Computed values

AlB2-type ScB2 (P6/mmm, No. 191) by DFT-r2SCAN → rms vibrational amplitude of scandium in the c direction at 298 K 0.054 Å, rms thermal displacement of Sc atoms normal to the c axis at 298 K 0.051 Å, rms vibrational amplitude of boron in the c direction at 298 K 0.065 Å, rms thermal displacement of B atoms normal to the c axis at 298 K 0.058 Å
OsNd2LiO6 (P2_1/c, No. 14) by DFT-r2SCAN → rms displacement of Li along the a axis at 298 K 0.123 Å, b-axis RMS displacement of Li at 298 K 0.135 Å, rms vibrational amplitude of lithium in the c direction at 298 K 0.109 Å, rms displacement of Nd along the a axis at 298 K 0.077 Å, b-axis RMS displacement of Nd at 298 K 0.072 Å, rms vibrational amplitude of neodymium in the c direction at 298 K 0.072 Å
β-CuB4O7 by DFT-r2SCAN → rms displacement of O along the a axis at 298 K 0.059 Å, b-axis RMS displacement of O at 298 K 0.060 Å, rms vibrational amplitude of oxygen in the c direction at 298 K 0.056 Å
SnPt2Y (P6_3/mmc, No. 194) by DFT-r2SCAN → rms vibrational amplitude of yttrium in the c direction at 298 K 0.071 Å, rms thermal displacement of Y atoms normal to the c axis at 298 K 0.078 Å, rms vibrational amplitude of platinum in the c direction at 298 K 0.081 Å, rms thermal displacement of Pt atoms normal to the c axis at 298 K 0.078 Å, rms vibrational amplitude of tin in the c direction at 298 K 0.097 Å, rms thermal displacement of Sn atoms normal to the c axis at 298 K 0.070 Å
TlMo2O2Cl7 (Pmmn) by r2SCAN+U+rVV10 → rms displacement of Tl along the a axis at 298 K 0.202 Å, b-axis RMS displacement of Tl at 298 K 0.222 Å, rms vibrational amplitude of thallium in the c direction at 298 K 0.191 Å, rms displacement of Mo along the a axis at 298 K 0.131 Å, b-axis RMS displacement of Mo at 298 K 0.118 Å, rms vibrational amplitude of molybdenum in the c direction at 298 K 0.144 Å
In3AgSb2Te2 (P-4m2, No. 115) by r2SCAN+rVV10 → rms vibrational amplitude of silver in the c direction at 298 K 0.194 Å, rms thermal displacement of Ag atoms normal to the c axis at 298 K 0.183 Å, rms vibrational amplitude of indium in the c direction at 298 K 0.134 Å, rms thermal displacement of In atoms normal to the c axis at 298 K 0.129 Å, rms vibrational amplitude of antimony in the c direction at 298 K 0.123 Å, rms thermal displacement of Sb atoms normal to the c axis at 298 K 0.119 Å
CrLaO4 (I4_1/amd, No. 141) by r2SCAN+U → rms vibrational amplitude of lanthanum in the c direction at 298 K 0.062 Å, rms thermal displacement of La atoms normal to the c axis at 298 K 0.090 Å, rms vibrational amplitude of chromium in the c direction at 298 K 0.058 Å, rms thermal displacement of Cr atoms normal to the c axis at 298 K 0.089 Å, rms vibrational amplitude of oxygen in the c direction at 298 K 0.087 Å, rms thermal displacement of O atoms normal to the c axis at 298 K 0.125 Å
Er2SiO4S (Cmce, No. 64) by DFT-r2SCAN → rms displacement of Er along the a axis at 298 K 0.070 Å, b-axis RMS displacement of Er at 298 K 0.069 Å, rms vibrational amplitude of erbium in the c direction at 298 K 0.062 Å, rms displacement of Si along the a axis at 298 K 0.061 Å, b-axis RMS displacement of Si at 298 K 0.058 Å, rms vibrational amplitude of silicon in the c direction at 298 K 0.060 Å
AsSBr (P21/c) by r2SCAN+rVV10 → rms displacement of Br along the a axis at 298 K 0.173 Å, b-axis RMS displacement of Br at 298 K 0.166 Å, rms vibrational amplitude of bromine in the c direction at 298 K 0.153 Å
VInBaF6 (P3m1, No. 156) by r2SCAN+U → rms vibrational amplitude of fluorine in the c direction at 298 K 0.145 Å, rms thermal displacement of F atoms normal to the c axis at 298 K 0.145 Å
SnZrO4 (Cmmm, No. 65) by DFT-r2SCAN → rms displacement of O along the a axis at 298 K 0.079 Å, b-axis RMS displacement of O at 298 K 0.079 Å, rms vibrational amplitude of oxygen in the c direction at 298 K 0.066 Å
Zn4P6S18 (C2/m, No. 12) by r2SCAN+rVV10 → rms displacement of S along the a axis at 298 K 0.134 Å, b-axis RMS displacement of S at 298 K 0.142 Å, rms vibrational amplitude of sulfur in the c direction at 298 K 0.146 Å